Within GGA-PBEsol, trigonal HgCd₃S₃Te [P3m1, No. 156] is found to have a density ρ of 5.813 g/cc, a mean NN distance of 2.568 Å, a lattice parameter along the a axis of 4.249 Å, a cell length c of 13.92 Å and an average distance from the Cd site to its 4 nearest neighbors of 2.622 Å. Sc5MgGa3 [P63/mcm] was studied in r²SCAN, where its density ρ equals 4.22 g/cc, its energy above the convex hull of competing phases equals 7 meV per atom, its cohesive energy per atom equals 3.91 eV per atom and its density of states at the Fermi level equals 0.62 per eV per atom. Within r²SCAN, orthorhombic Sr₃Au [Pnma, No. 62] is found to have a density ρ of 4.60 g/cc. amorphous Si41Sc22Ta21La16 oxynitride with 9% N was studied in a learned potential, where its density ρ equals 4.670 g/cc, its number density (ρ_N) equals 72.025 atoms/nm³ and its average cation coordination equals 5.251.